crystal  symmetry  functional  unit cell volume [Å³]  number of formula units Z  volume per atom [Å³]
SnHf3  Pm-3m, No. 221  SevenNet-0 (machine-learned potential)  87.46  1  21.86